* BaZnBi2 (I4/mmm): r2SCAN+rVV10 spectral bandwidth of optical hyperbolicity 1.07 eV, metric chroma (C*) 13, perceptual lightness L* 70, a* (CIE 1976 L*a*b*) 0.00, b* value -13, minimum plasma frequency over polarization directions 0.65 eV
* SrAl2Si2 (P-3m1): r2SCAN+rVV10 spectral bandwidth of optical hyperbolicity 0.00 eV, metric chroma (C*) 7, perceptual lightness L* 72, a* (CIE 1976 L*a*b*) 1, b* value -6, solar-weighted absorptance of a planar surface 58 %